Calculated properties

Within DFT-r2SCAN, ternary skutterudite Ge3Ir2Se3 in R-3 is found to have a κ_lat along the a axis at room temperature from the phonon Boltzmann equation in r2SCAN of 9.95 W/m-K, a κ_ph(300 K) parallel to b from the Peierls–Boltzmann equation at the r²SCAN level of 9.95 W/m-K, a c-axis lattice thermal conductivity at room temperature from the Boltzmann transport equation with r2SCAN of 9.37 W/m-K, a phonon mean-free-path at a normalised accumulated thermal conductivity of 0.5 at room temperature (Peierls–Boltzmann equation, r²SCAN) of 119.2 nm, an isotopically pure average lattice thermal conductivity at room temperature (r2SCAN, BTE) of 10.02 W/m-K and a Γ_4ph/Γ_total of heat-carrying phonons at room temperature (r2SCAN, BTE) of 2.2 %.
Ga3AlN4 in #6 was studied in DFT-r2SCAN, where its κ_lat along the a axis at room temperature from the phonon Boltzmann equation in r2SCAN equals 126.54 W/m-K, its κ_ph(300 K) parallel to b from the Peierls–Boltzmann equation at the r²SCAN level equals 164.85 W/m-K, its c-axis lattice thermal conductivity at room temperature from the Boltzmann transport equation with r2SCAN equals 132.27 W/m-K, its phonon mean-free-path at a normalised accumulated thermal conductivity of 0.5 at room temperature (Peierls–Boltzmann equation, r²SCAN) equals 606.0 nm, its isotopically pure average lattice thermal conductivity at room temperature (r2SCAN, BTE) equals 152.21 W/m-K and its Γ_4ph/Γ_total of heat-carrying phonons at room temperature (r2SCAN, BTE) equals 3.0 %.
ErSc(BO3)2 in R-3 was studied in DFT-r2SCAN, where its κ_lat along the a axis at room temperature from the phonon Boltzmann equation in r2SCAN equals 8.56 W/m-K, its κ_ph(300 K) parallel to b from the Peierls–Boltzmann equation at the r²SCAN level equals 8.56 W/m-K, its c-axis lattice thermal conductivity at room temperature from the Boltzmann transport equation with r2SCAN equals 7.27 W/m-K, its phonon mean-free-path at a normalised accumulated thermal conductivity of 0.5 at room temperature (Peierls–Boltzmann equation, r²SCAN) equals 56.7 nm, its isotopically pure average lattice thermal conductivity at room temperature (r2SCAN, BTE) equals 8.27 W/m-K and its Γ_4ph/Γ_total of heat-carrying phonons at room temperature (r2SCAN, BTE) equals 4.5 %.
MgCr2O4 in Fd-3m was studied in DFT-r2SCAN (remark: without scattering by spins), where its κ_lat along the a axis at room temperature from the phonon Boltzmann equation in r2SCAN equals 55.05 W/m-K, its κ_ph(300 K) parallel to b from the Peierls–Boltzmann equation at the r²SCAN level equals 55.05 W/m-K, its c-axis lattice thermal conductivity at room temperature from the Boltzmann transport equation with r2SCAN equals 55.05 W/m-K, its isotopically pure average lattice thermal conductivity at room temperature (r2SCAN, BTE) equals 56.04 W/m-K and its largest principal value of the r2SCAN BTE lattice thermal conductivity tensor at room temperature equals 55.05 W/m-K.